Crystal & Space group & Method & Result \\
\hline
SrCoPdAl5 & Imm2, orthorhombic & r2SCAN & cobalt 3d occupation number per atom 8.1; cobalt 3d band centre (filled states only, Fermi level at zero) -1.53 eV; palladium 4d occupation number per atom 9.3; palladium 4d band centre (filled states only, Fermi level at zero) -4.29 eV; aluminum 3p occupation number per atom 2.3; aluminum 3p band centre (filled states only, Fermi level at zero) -3.13 eV \\
LiCeIBr4 & C2/m, monoclinic & r2SCAN+rVV10 & cerium 5d occupation number per atom 2.0; cerium 4f occupation number per atom 1.0; occupied Ce 4f band centre relative to the VBM -0.89 eV; iodine 5p occupation number per atom 5.1; occupied I 5p band centre relative to the VBM -1.15 eV; bromine 4p occupation number per atom 5.4 \\
RbPrSe2 & R-3m, rhombohedral & r2SCAN+rVV10 & rubidium 4p occupation number per atom 6.0; occupied Rb 4p band centre relative to the VBM -10.25 eV; praseodymium 5d occupation number per atom 1.8; selenium 4p occupation number per atom 4.9; occupied Se 4p band centre relative to the VBM -1.28 eV \\
Th3Ni5 & P-62m & r2SCAN & thorium 6d occupation number per atom 3.1; thorium 6d band centre (filled states only, Fermi level at zero) -2.73 eV; thorium 5f occupation number per atom 0.6; thorium 5f band centre (filled states only, Fermi level at zero) -1.91 eV; nickel 3d occupation number per atom 8.8; nickel 3d band centre (filled states only, Fermi level at zero) -2.18 eV \\
CrVMo2O6 & R3, rhombohedral & r2SCAN+U & chromium 3d occupation number per atom 4.1; occupied Cr 3d band centre relative to the VBM -3.04 eV; vanadium 3d occupation number per atom 3.1; occupied V 3d band centre relative to the VBM -2.22 eV; molybdenum 4d occupation number per atom 4.1; occupied Mo 4d band centre relative to the VBM -3.02 eV \\
CaBO2(OH) & P2_1, monoclinic & r2SCAN & hydrogen 1s occupation number per atom 0.4; occupied H 1s band centre relative to the VBM -7.15 eV; boron 2p occupation number per atom 1.1; occupied B 2p band centre relative to the VBM -4.23 eV; oxygen 2p occupation number per atom 5.1; occupied O 2p band centre relative to the VBM -2.77 eV \\
CaCu2Sn2 & C2/m, monoclinic & r2SCAN & copper 3d occupation number per atom 9.8; copper 3d band centre (filled states only, Fermi level at zero) -3.28 eV; tin 5s occupation number per atom 1.6; tin 5s band centre (filled states only, Fermi level at zero) -7.40 eV; tin 5p occupation number per atom 3.3; tin 5p band centre (filled states only, Fermi level at zero) -2.79 eV \\
Sc4PS3 & Cmmm & r2SCAN & scandium 3d occupation number per atom 1.9; scandium 3d band centre (filled states only, Fermi level at zero) -3.61 eV; phosphorus 3p occupation number per atom 4.1; phosphorus 3p band centre (filled states only, Fermi level at zero) -3.78 eV; sulfur 3p occupation number per atom 4.8; sulfur 3p band centre (filled states only, Fermi level at zero) -5.46 eV \\
Ca3Pd & Pnma & r2SCAN & palladium 4d occupation number per atom 9.7; palladium 4d band centre (filled states only, Fermi level at zero) -2.97 eV \\
ThAs8O18 & C2/c, monoclinic & r2SCAN & arsenic 4p occupation number per atom 1.4; occupied As 4p band centre relative to the VBM -4.35 eV; oxygen 2p occupation number per atom 4.9; occupied O 2p band centre relative to the VBM -2.80 eV \\
Gd3NbO7 & C2221 & r2SCAN & gadolinium 5d occupation number per atom 1.2; occupied Gd 5d band centre relative to the VBM -2.49 eV; gadolinium 4f occupation number per atom 7.1; occupied Gd 4f band centre relative to the VBM -2.27 eV; niobium 4d occupation number per atom 2.5; occupied Nb 4d band centre relative to the VBM -3.98 eV \\
RbKNbF6 & P-31c, trigonal & r2SCAN & fluorine 2p occupation number per atom 5.6; occupied F 2p band centre relative to the VBM -6.39 eV \\
GdSb2 & Cmce, orthorhombic & r2SCAN+rVV10 & antimony 5p occupation number per atom 3.4; antimony 5p band centre (filled states only, Fermi level at zero) -2.52 eV \\
Ni2HfGe & Cmcm, orthorhombic & r2SCAN & germanium 4p occupation number per atom 3.2; germanium 4p band centre (filled states only, Fermi level at zero) -4.09 eV \\
Mn2CoSn & Imm2, orthorhombic & r2SCAN & manganese 3d occupation number per atom 5.7; manganese 3d band centre (filled states only, Fermi level at zero) -3.15 eV; cobalt 3d occupation number per atom 7.8; cobalt 3d band centre (filled states only, Fermi level at zero) -2.63 eV; tin 5s occupation number per atom 1.5; tin 5s band centre (filled states only, Fermi level at zero) -8.79 eV \\
RhCl4F6 & P21/c & r2SCAN+rVV10 & rhodium 4d occupation number per atom 6.3; occupied Rh 4d band centre relative to the VBM -4.64 eV; chlorine 3p occupation number per atom 4.6; occupied Cl 3p band centre relative to the VBM -3.06 eV; fluorine 2p occupation number per atom 5.5; occupied F 2p band centre relative to the VBM -3.36 eV \\
Fr3SbH2 & P-1, triclinic & r2SCAN+rVV10 & antimony 5s occupation number per atom 1.7; occupied Sb 5s band centre relative to the VBM -7.77 eV; antimony 5p occupation number per atom 4.3; occupied Sb 5p band centre relative to the VBM -0.77 eV; hydrogen 1s occupation number per atom 1.4; occupied H 1s band centre relative to the VBM -2.84 eV \\
CuAl & P6/mmm, hexagonal & r2SCAN & copper 3d occupation number per atom 9.7; copper 3d band centre (filled states only, Fermi level at zero) -4.15 eV; aluminum 3p occupation number per atom 2.4; aluminum 3p band centre (filled states only, Fermi level at zero) -3.66 eV \\
TiV5C4 & C2/m, monoclinic & r2SCAN & titanium 3d occupation number per atom 2.9; vanadium 3d occupation number per atom 3.8; vanadium 3d band centre (filled states only, Fermi level at zero) -2.50 eV; carbon 2p occupation number per atom 3.3; carbon 2p band centre (filled states only, Fermi level at zero) -4.29 eV \\
Cs2CuICl6 & I4/mmm, tetragonal & r2SCAN+rVV10 & cesium 5p occupation number per atom 6.0; occupied Cs 5p band centre relative to the VBM -7.17 eV; copper 3d occupation number per atom 9.3; occupied Cu 3d band centre relative to the VBM -2.68 eV; iodine 5p occupation number per atom 4.5; occupied I 5p band centre relative to the VBM -2.44 eV \\
NbCrAlC & P6_3mc, hexagonal & r2SCAN & carbon 2p occupation number per atom 3.2; carbon 2p band centre (filled states only, Fermi level at zero) -4.53 eV \\
K3Li2F6 & Fmmm & r2SCAN & potassium 3p occupation number per atom 6.0; potassium 3p band centre (filled states only, Fermi level at zero) -9.47 eV; fluorine 2p occupation number per atom 5.7; fluorine 2p band centre (filled states only, Fermi level at zero) -1.09 eV \\
CaLa3Rh4O12 & Pm & r2SCAN & lanthanum 5d occupation number per atom 1.1; lanthanum 5d band centre (filled states only, Fermi level at zero) -4.17 eV; lanthanum 4f occupation number per atom 0.2; lanthanum 4f band centre (filled states only, Fermi level at zero) -2.86 eV; rhodium 4d occupation number per atom 7.2; rhodium 4d band centre (filled states only, Fermi level at zero) -2.82 eV \\
YPtCuSi2 & P4/nmm & r2SCAN & silicon 3p occupation number per atom 3.1; silicon 3p band centre (filled states only, Fermi level at zero) -3.91 eV \\